Formula  Symmetry  Method  Result
Ba3Ca2Bi4  C2/m, no. 12  r2SCAN+rVV10  formation energy relative to the convex hull 70 meV/atom; cohesion energy 3.44 eV per atom; DOS(E_F) 0.25 per eV per atom; bare electronic specific heat coefficient γ 5.22 mJ/(mol K²); theoretical density 6.13 g/cc; spin-orbit-corrected formation energy per atom -1.067 eV per atom
AgCrPuO6  P-31c, no. 163  DFT-r2SCAN  formation energy relative to the convex hull 180 meV/atom; cohesion energy 4.82 eV per atom; DOS(E_F) 0.36 per eV per atom; bare electronic specific heat coefficient γ 7.65 mJ/(mol K²); theoretical density 7.38 g/cc; spin-orbit-corrected formation energy per atom -1.928 eV per atom
Cu6AuGe2  Immm, no. 71  DFT-r2SCAN  formation energy relative to the convex hull 116 meV/atom; cohesion energy 3.74 eV per atom; DOS(E_F) 0.25 per eV per atom; bare electronic specific heat coefficient γ 5.22 mJ/(mol K²); theoretical density 9.97 g/cc; spin-orbit-corrected formation energy per atom 0.093 eV per atom
CoNiAs  P4/nmm, no. 129  DFT-r2SCAN  formation energy relative to the convex hull 102 meV/atom; cohesion energy 4.20 eV per atom; DOS(E_F) 0.27 per eV per atom; bare electronic specific heat coefficient γ 1.92 mJ/(mol K²); theoretical density 8.68 g/cc
ZrV6Ge6  P6/mmm, no. 191  DFT-r2SCAN  formation energy relative to the convex hull 0.0 meV/atom; cohesion energy 4.87 eV per atom; DOS(E_F) 0.41 per eV per atom; bare electronic specific heat coefficient γ 12.5 mJ/(mol K²); theoretical density 7.13 g/cc
La6Co2C  C2/m, no. 12  r2SCAN+rVV10  formation energy relative to the convex hull 87 meV/atom; cohesion energy 4.80 eV per atom; DOS(E_F) 0.67 per eV per atom; bare electronic specific heat coefficient γ 14.31 mJ/(mol K²); theoretical density 6.17 g/cc
Y2ZrGa9  P4/mmm, no. 123  DFT-r2SCAN  formation energy relative to the convex hull 45 meV/atom; cohesion energy 3.81 eV per atom; DOS(E_F) 0.33 per eV per atom; bare electronic specific heat coefficient γ 9.4 mJ/(mol K²); theoretical density 6.74 g/cc
CuGaAl  F-43m, no. 216  DFT-r2SCAN  formation energy relative to the convex hull 0.0 meV/atom; cohesion energy 3.61 eV per atom; DOS(E_F) 0.25 per eV per atom; bare electronic specific heat coefficient γ 1.80 mJ/(mol K²); theoretical density 5.69 g/cc
La4V5Si4O22  C2/m, no. 12  DFT-r2SCAN  formation energy relative to the convex hull 0.0 meV/atom; cohesion energy 6.63 eV per atom; DOS(E_F) 0.16 per eV per atom; bare electronic specific heat coefficient γ 13.3 mJ/(mol K²); theoretical density 5.10 g/cc
Y2Ru5InSi2  P4/mbm  DFT-r2SCAN  formation energy relative to the convex hull 2 meV/atom; cohesion energy 5.77 eV per atom; DOS(E_F) 0.54 per eV per atom; bare electronic specific heat coefficient γ 12.6 mJ/(mol K²); theoretical density 8.61 g/cc
CaInBi2  P4/mmm, no. 123  r2SCAN+rVV10  formation energy relative to the convex hull 101 meV/atom; cohesion energy 2.91 eV per atom; DOS(E_F) 0.48 per eV per atom; bare electronic specific heat coefficient γ 4.52 mJ/(mol K²); theoretical density 7.96 g/cc; spin-orbit-corrected formation energy per atom -0.432 eV per atom
Ca2PdPt3  R-3m, no. 166  DFT-r2SCAN  formation energy relative to the convex hull 0.0 meV/atom; cohesion energy 5.17 eV per atom; DOS(E_F) 0.65 per eV per atom; bare electronic specific heat coefficient γ 9.12 mJ/(mol K²); theoretical density 11.44 g/cc; spin-orbit-corrected formation energy per atom -0.932 eV per atom
Sc6Fe2Ag  Immm, no. 71  DFT-r2SCAN  formation energy relative to the convex hull 67 meV/atom; cohesion energy 4.09 eV per atom; DOS(E_F) 1.05 per eV per atom; bare electronic specific heat coefficient γ 22.23 mJ/(mol K²); theoretical density 4.42 g/cc
CaInSn2Te4  P2/m  r2SCAN+rVV10  formation energy relative to the convex hull 64 meV/atom; cohesion energy 3.39 eV per atom; DOS(E_F) 0.31 per eV per atom; bare electronic specific heat coefficient γ 5.84 mJ/(mol K²); theoretical density 5.92 g/cc; spin-orbit-corrected formation energy per atom -0.658 eV per atom
Fe4Ir2InSi  P-4m2, no. 115  DFT-r2SCAN  formation energy relative to the convex hull 106 meV/atom; cohesion energy 5.19 eV per atom; DOS(E_F) 0.54 per eV per atom; bare electronic specific heat coefficient γ 10.16 mJ/(mol K²); theoretical density 11.57 g/cc; spin-orbit-corrected formation energy per atom -0.187 eV per atom
YCm5N6  C2/m  DFT-r2SCAN  formation energy relative to the convex hull 7 meV/atom; cohesion energy 5.94 eV per atom; DOS(E_F) 0.08 per eV per atom; bare electronic specific heat coefficient γ 0.23 ×10⁻⁴ k_B/K per atom; theoretical density 12.37 g/cc; total moment μ_tot 34.98 μB per formula unit